{"formula": "Ti2FeCu", "sg": "#225", "xc": "DFT (r2SCAN)", "unscreened Drude plasma energy [eV]": 4.71, "position of the lowest plasmon resonance [eV]": 8.03, "opaque-surface solar absorptance α_sol [%]": 44, "visible light transmittance of a 10 nm film [%]": 23, "mean imaginary part of the interband dielectric function from 800 to 2500 nm": 26}
{"formula": "phi-AgIn2", "xc": "DFT (r2SCAN)", "unscreened Drude plasma energy [eV]": 8.15, "smallest principal value of unscreened ħω_p [eV]": 7.97, "position of the lowest plasmon resonance [eV]": 10.47, "plasmonic quality factor −ε1/ε2 at 633 nm": 1.5, "opaque-surface solar absorptance α_sol [%]": 16, "visible light transmittance of a 10 nm film [%]": 18}
{"formula": "Ag2GeTe4", "sg": "I-42m", "xc": "r²SCAN+rVV10", "unscreened Drude plasma energy [eV]": 2.76, "smallest principal value of unscreened ħω_p [eV]": 2.67, "position of the lowest plasmon resonance [eV]": 14.73, "opaque-surface solar absorptance α_sol [%]": 58, "visible light transmittance of a 10 nm film [%]": 64, "width of the hyperbolic frequency range [eV]": 0.00}
{"formula": "Zr5AgSb3", "sg": "#193", "xc": "DFT (r2SCAN)", "unscreened Drude plasma energy [eV]": 2.72, "smallest principal value of unscreened ħω_p [eV]": 2.08, "position of the lowest plasmon resonance [eV]": 17.05, "opaque-surface solar absorptance α_sol [%]": 46, "visible light transmittance of a 10 nm film [%]": 28, "width of the hyperbolic frequency range [eV]": 0.00}
{"formula": "Y2AgSi3", "sg": "#44", "xc": "DFT (r2SCAN)", "unscreened Drude plasma energy [eV]": 3.84, "smallest principal value of unscreened ħω_p [eV]": 3.07, "position of the lowest plasmon resonance [eV]": 14.99, "opaque-surface solar absorptance α_sol [%]": 47, "visible light transmittance of a 10 nm film [%]": 27, "width of the hyperbolic frequency range [eV]": 0.00}
{"formula": "Au3Bi2Sb2", "sg": "C2/m", "xc": "r²SCAN+rVV10", "unscreened Drude plasma energy [eV]": 5.89, "smallest principal value of unscreened ħω_p [eV]": 4.41, "position of the lowest plasmon resonance [eV]": 10.58, "plasmonic quality factor −ε1/ε2 at 633 nm": 0.62, "opaque-surface solar absorptance α_sol [%]": 28, "visible light transmittance of a 10 nm film [%]": 21}
{"formula": "Pt2ZnAl", "sg": "#139", "xc": "DFT (r2SCAN)", "unscreened Drude plasma energy [eV]": 7.48, "smallest principal value of unscreened ħω_p [eV]": 6.10, "position of the lowest plasmon resonance [eV]": 18.54, "plasmonic quality factor −ε1/ε2 at 633 nm": 0.55, "opaque-surface solar absorptance α_sol [%]": 36, "visible light transmittance of a 10 nm film [%]": 43}
{"formula": "Mg4Pt3Au", "sg": "#166", "xc": "DFT (r2SCAN)", "unscreened Drude plasma energy [eV]": 7.56, "position of the lowest plasmon resonance [eV]": 14.92, "plasmonic quality factor −ε1/ε2 at 633 nm": 0.82, "opaque-surface solar absorptance α_sol [%]": 21, "visible light transmittance of a 10 nm film [%]": 28, "width of the hyperbolic frequency range [eV]": 0.00}
{"formula": "Mg7Pd2In2", "sg": "#71", "xc": "DFT (r2SCAN)", "unscreened Drude plasma energy [eV]": 6.17, "smallest principal value of unscreened ħω_p [eV]": 5.74, "position of the lowest plasmon resonance [eV]": 11.84, "plasmonic quality factor −ε1/ε2 at 633 nm": 0.26, "opaque-surface solar absorptance α_sol [%]": 27, "visible light transmittance of a 10 nm film [%]": 16}
{"formula": "Hf2TiNiIr2Al3", "sg": "#38", "xc": "DFT (r2SCAN)", "unscreened Drude plasma energy [eV]": 1.63, "smallest principal value of unscreened ħω_p [eV]": 0.75, "position of the lowest plasmon resonance [eV]": 18.19, "opaque-surface solar absorptance α_sol [%]": 43, "visible light transmittance of a 10 nm film [%]": 20, "width of the hyperbolic frequency range [eV]": 0.00}
{"formula": "BaSrPd2As2", "sg": "P-3m1", "xc": "r²SCAN+rVV10", "unscreened Drude plasma energy [eV]": 4.46, "smallest principal value of unscreened ħω_p [eV]": 1.02, "position of the lowest plasmon resonance [eV]": 3.20, "transparency window width above the plasmon energy [eV]": 0.00, "opaque-surface solar absorptance α_sol [%]": 50, "visible light transmittance of a 10 nm film [%]": 54}
{"formula": "TaW", "sg": "#227", "xc": "DFT (r2SCAN)", "unscreened Drude plasma energy [eV]": 7.86, "plasmonic quality factor −ε1/ε2 at 633 nm": 0.03, "opaque-surface solar absorptance α_sol [%]": 36, "visible light transmittance of a 10 nm film [%]": 21, "mean imaginary part of the interband dielectric function from 800 to 2500 nm": 20}